crystal & symmetry & method & remark & result & experimental value \\
\hline
Bi2CoSnO6 & P21/c & r²SCAN+U & - & quadrupole coupling size (Co) 101 MHz; highest NQR line (Co) 21.3 MHz; field gradient Vzz (Sn) 2.01 ×10²¹ V/m²; field gradient's asymmetry (Sn) 0.61 & - \\
Si(111)–ScSi interface, with segregated Hf & - & r²SCAN with HSE06 band edges & this method failed its lab check & electron barrier 0.42 eV; hole barrier 0.70 eV & - \\
rhombohedral zirconium disulfide & #166 & r²SCAN+rVV10 & - & energy above hull 8 meV/atom; cohesive energy 5.83 eV/atom; density 3.67 g/cm³ & ZrS2 (P-3m1): cohesive energy 5.98 eV per atom (heats of formation); ZrS2 (hexagonal, P-3m1): density 3.82 g/cm³ (theoretical density) \\
mawbyite (PbFe2As2O10H2) & - & r²SCAN+U & - & gap slope with pressure -5.0 meV/GPa; calculated gap slope with log volume 0.47 eV; calculated least direct gap slope with log volume 0.29 eV; log moment slope with log volume 0.06; hydrostatic bulk modulus 94.3 GPa & - \\